Q: What does r2SCAN+rVV10 give for P2/c GdTaO4(001) on F-43m GaP(110)?
A: The interface separation energy is 0.741 J/m², the minimum atom–atom distance between film and substrate is 1.92 angstrom and the potential step due to the interface dipole is -0.661 eV.

Task: estimate the r2SCAN+U result for barium tin vanadium oxide (Ba3Sn2VO9) (#12).
Answer: formation energy per atom -2.65 eV atom⁻¹

Q: What does r2SCAN+rVV10 give for BSeF (R3m)?
A: The volume per atom is 15.8 Å³/atom.

Q: What does rev-vdW-DF2 give for yttrium rhodium silicide (Y2RhSi) (#38)?
A: The minimum optical phonon frequency ω_min at the Γ point (imaginary modes negative) is 97.84 cm^-1.

Q: What does r2SCAN+U+rVV10 give for rubidium cadmium chromium bromide (RbCdCrBr6) (#149)?
A: The total magnetic moment per atom is 0.33 Bohr magnetons per atom.

Q: What does HSE06 hybrid DFT give for Cs2NbSe2S (#12)?
A: The calculated E_g^dir is 2.07 eV and the calculated E_gap with SO coupling is 1.83 eV.

Task: estimate the HSE06 hybrid DFT result for LiZrRhPb intermetallic (#216).
Answer: calculated smallest valence-to-conduction band gap at the same k-point 2.223 eV

Q: What does r2SCAN+rVV10 give for AgCd4Al(BF4)4F12 (#2)?
A: The formation energy per atom is -2.63 eV atom⁻¹.

Task: estimate the r2SCAN meta-GGA result for V2Pd3Au2 intermetallic (#2).
Answer: formation energy per atom -0.16 eV atom⁻¹

Q: What does MS-PBEl give for Ba2CaB2S6 (#12) (remark: doubtful: it includes the strain energy of another functional's geometry)?
A: The formation energy per atom is -1.45 eV atom⁻¹.

Q: What does r2SCAN meta-GGA give for a (02-21)-oriented surface of NaBiAlOsO6 (#146) (remark: may be polar)?
A: The surface energy σ is 1.03 J/m².

Q: What does r2SCAN+rVV10 give for trigonal La2O3(01-11) with a LiZn(111) overlayer?
A: The minimum atom–atom distance between film and substrate is 1.81 angstrom and the potential step due to the interface dipole is 0.92 eV.

Task: estimate the r2SCAN+U result for Ni2Mn3Fe(PO4)6 (P1).
Answer: magnetic polarization J 0.028 T

Task: estimate the r2SCAN+rVV10 result for thallium lead bromide (TlPbBr3) (#161).
Answer: energy separation between the two highest valence bands 0.43 eV

Q: What does r2SCAN meta-GGA give for TaNb2Mn8Al intermetallic (#156)?
A: The avg. Bader vol. (Ta) is 16.5 Å³, the avg. Bader vol. (Nb) is 15.9 Å³, the avg. Bader vol. (Mn) is 13.6 Å³ and the avg. Bader vol. (Al) is 12.2 Å³.

Task: estimate the r2SCAN meta-GGA result for Al2SiO5 (Pnnm).
Answer: theoretical density 3.15 g/cc, energy above the convex hull of competing phases -4 meV atom⁻¹ and E_coh per atom 6.46 eV atom⁻¹
Experimentally, it has a density of 3.2 g/cm³ (andalusite, approximate).

Task: estimate the r2SCAN meta-GGA result for InGaTeSe (R3m).
Answer: total magnetic moment per atom 0.00 Bohr magnetons per atom

Q: What does PBE0-1/3 give for indium oxide (In2O3) (#60)?
A: The calculated band gap E_g is 4.11 eV.
When In2O3 (bixbyite, Ia-3) is measured, the band gap is 2.7 eV (indirect, from optical absorption, approximate).

Q: What does r2SCAN with the coupling to phonons give for calcium boride (CaB2) (#191) (spin-orbit: if heavy)?
A: The γ (r2SCAN, with SOC correction if any) is 4.50 mJ/(mol K²).

Q: What does MACE-MPA-0 (machine-learned potential) give for rhodium palladium nickel germanide (RhPdNi2Ge2) (#99)?
A: The bulk modulus B_0 is 165 GPa.

Task: estimate the r2SCAN+rVV10 result for the (01-15) surface of Ca2Pd3Ge (R-3m).
Answer: surface energy σ 1.23 J/m²

Task: estimate the HSE06 hybrid DFT result for a Mg_Cu center in Cu2HgSiTe2S2 (#5).
Answer: ε(0/+1) − E_v 1.01 eV and E_c − ε(0/+1) 0.00 eV

Task: estimate the r2SCAN meta-GGA result for YRh2Au intermetallic (#123).
Answer: imaginary part of the interband dielectric function at 0.5 eV 33, imaginary part of the interband dielectric function at 0.75 eV 29, imaginary part of the interband dielectric function at 1 eV 31, imaginary part of the interband dielectric function at 1.25 eV 28, imaginary part of the interband dielectric function at 1.5 eV 21 and imaginary part of the interband dielectric function at 2 eV 17

Task: estimate the MACE-MPA-0 (machine-learned potential) result for ordered In0.375Ga0.625P (#42).
Answer: Voigt–Reuss–Hill shear modulus 38.03 GPa, Hill-averaged Young's modulus 97.84 GPa, Hill-averaged Poisson ratio 0.286 and empirically estimated Vickers hardness 5.743 GPa